{"formula": "ZrMo2SiC4", "sg": "P3m1", "xc": "MACE-MPA-0 (machine-learned potential)", "cell volume V (Z = 1) [Å³]": 102.9}
{"formula": "CdScAsSe", "sg": "R3m, rhombohedral", "xc": "DFT-LDA", "cell volume (hexagonal axes) [Å³]": 325.9, "number of atoms in the cell": 12, "volume per atom [Å³]": 27.16}
{"formula": "CsLaCdBr6", "sg": "P-31c, trigonal", "xc": "r²SCAN+rVV10", "unit cell volume [Å³]": 735.5, "number of atoms in the cell": 18, "volume per atom [Å³]": 40.86}
{"formula": "Y2O2Te", "sg": "I4/mmm", "xc": "r²SCAN+rVV10", "cell volume [Å³]": 189.5, "number of atoms in the cell": 10}
{"formula": "BaCdOSe", "sg": "P63mc, hexagonal", "xc": "r²SCAN+D4", "unit cell volume [Å³]": 201.5, "number of atoms in the cell": 8}
{"formula": "TiRhCuZn", "sg": "I-4m2", "xc": "DFT (r2SCAN)", "unit-cell volume [Å³]": 108.1, "number of atoms in the cell": 8, "volume per atom [Å³]": 13.51}
{"formula": "Li2SrGeS4", "sg": "I-42m, tetragonal", "xc": "PET-MAD-S 1.6 (machine-learned potential)", "volume of the unit cell [Å³]": 336.4, "number of atoms in the cell": 16}
{"formula": "Ti2GaN", "sg": "R-3m, rhombohedral", "xc": "DFT-LDA", "unit cell volume (hexagonal axes) [Å³]": 148.4, "number of formula units Z": 3}
{"formula": "MoAu3P2", "sg": "P21, monoclinic", "xc": "r²SCAN+rVV10", "unit cell volume (72 atoms) [Å³]": 1172}
{"formula": "TbY2O4Cl", "sg": "P4/mmm, tetragonal", "xc": "DFT (PBE)", "conventional cell volume [Å³]": 137.9, "number of atoms in the cell": 8, "volume per atom [Å³]": 17.23}
{"formula": "Ti2InC MAX phase", "xc": "r²SCAN0", "cell volume V [Å³]": 117.8, "number of formula units Z": 2}
{"formula": "Sc2MgGe2", "sg": "P4/mbm", "xc": "DFT (r2SCAN)", "volume of the conventional unit cell [Å³]": 192.9, "number of formula units Z": 2}
{"formula": "IrCo2Ni2Al5", "sg": "R3m", "xc": "PET-OMat-S (machine-learned potential)", "volume of the unit cell (hexagonal axes, Z = 3) [Å³]": 370.0}
{"formula": "Ge3Hf3N8", "sg": "R-3m", "xc": "PET-OMAD-S+D3(BJ) (machine-learned potential)", "cell volume V (hexagonal axes, 42 atoms) [Å³]": 479.0}
{"formula": "SrMgS2O8", "sg": "R-3", "xc": "DFT (PBEsol)", "unit cell volume (hexagonal axes, Z = 3) [Å³]": 421.5}
{"formula": "Cs3CoS3", "sg": "C2/m, monoclinic", "xc": "DFT (r2SCAN)", "unit-cell volume (28 atoms) [Å³]": 973.0, "volume per atom [Å³]": 34.75}
{"formula": "Au2In2SnSb", "sg": "P-4m2, tetragonal", "xc": "TM", "unit cell volume [Å³]": 145.0, "number of atoms in the cell": 6}
{"formula": "SmCd2", "sg": "P6/mmm", "xc": "DFT (r2SCAN)", "conventional cell volume (3 atoms) [Å³]": 75.30}
{"formula": "YPtIn", "sg": "P-62m, hexagonal", "xc": "DFT (r2SCAN)", "volume of the conventional unit cell [Å³]": 195.1, "number of formula units Z": 3, "volume per atom [Å³]": 21.68}
{"formula": "Si3C", "sg": "Imm2, orthorhombic", "xc": "DFT (r2SCAN)", "volume of the unit cell [Å³]": 237.6, "number of atoms in the cell": 16, "volume per atom [Å³]": 14.85}
{"formula": "LiErSn", "sg": "P63mc", "xc": "DFT (r2SCAN)", "unit cell volume (24 atoms) [Å³]": 539.5}
{"formula": "Na2LiBiSb2", "sg": "P4/mmm", "xc": "DFT (r2SCAN)", "unit cell volume (Z = 1) [Å³]": 150.9}
{"formula": "1T-tin diselenide", "xc": "DFT-LDA", "cell volume [Å³]": 73.33, "number of atoms in the cell": 3, "volume per atom [Å³]": 24.44}
{"formula": "VW", "sg": "Cmmm, orthorhombic", "xc": "DFT (r2SCAN)", "cell volume V (12 atoms) [Å³]": 173.8}
{"formula": "zirconium disulfide", "sg": "P21/c, monoclinic", "xc": "DFT-LDA", "unit cell volume [Å³]": 231.0, "number of atoms in the cell": 12}
{"formula": "divanadium nitride", "sg": "Pnnm, orthorhombic", "xc": "hybrid DFT (HSE06)", "volume of the conventional unit cell (6 atoms) [Å³]": 60.34}
{"formula": "InGa3S4", "sg": "P3m1, trigonal", "xc": "PBE+D3(BJ)", "volume of the conventional unit cell [Å³]": 181.7, "number of formula units Z": 1}
{"formula": "normal spinel magnesium orthostannate", "xc": "DFT-LDA", "unit-cell volume (56 atoms) [Å³]": 609.2, "volume per atom [Å³]": 10.88}
{"formula": "RhPb2", "sg": "I4/mcm, tetragonal", "xc": "SevenNet-l3i5 (machine-learned potential)", "cell volume V (Z = 4) [Å³]": 276.2}
{"formula": "Pb2Cu2ZnO2S2", "sg": "I4/mmm, tetragonal", "xc": "LDA+U", "conventional cell volume [Å³]": 262.5, "number of formula units Z": 2, "volume per atom [Å³]": 14.59}
{"formula": "YMn2Cu2As2Te2", "sg": "P-3m1, trigonal", "xc": "DFT (r2SCAN)", "conventional cell volume [Å³]": 208.0, "number of formula units Z": 1, "volume per atom [Å³]": 23.11}
{"formula": "Na3AgLi2Sb2", "sg": "P3m1", "xc": "hybrid DFT (HSE06)", "cell volume V (8 atoms) [Å³]": 191.4}